Calculated properties

With HSE06, we obtain for silver gallate (Pna2₁, #33) a unit-cell volume of 221.0 Å³ and a number of atoms in the cell of 16. Calculations on β-cobalt metal with PBEsol yield a cell volume V of 41.63 Å³ and a number of atoms in the cell of 4. With PBE, we obtain for strontium (Fm3̄m, #225) a volume of the conventional unit cell of 219.6 Å³ and a number of atoms in the cell of 4. Calculations on Cu1 Ni5 (P6̄m2, #187) with MEAM (force field) yield a volume of the conventional unit cell (6 atoms) of 66.44 Å³. With r2SCAN, we obtain for SrNiAl4 (Pmma) a cell volume (12 atoms) of 228.7 Å³ and a volume per atom of 19.06 Å³. Calculations on Ac1 Li2 N3 Ra2 (P3m1, #156) with rev-vdW-DF2 yield a unit cell volume of 173.3 Å³ and a number of atoms in the cell of 8. Calculations on Mn2 Ni3 Pt2 (Cmmm, #65) with MACE-MPA-0 (machine-learned potential) yield a conventional cell volume (14 atoms) of 183.5 Å³. Calculations on As2 Ba1 F8 (C2/m, #12) with HSE06+D3 yield a unit-cell volume of 341.5 Å³ and a number of atoms in the cell of 22.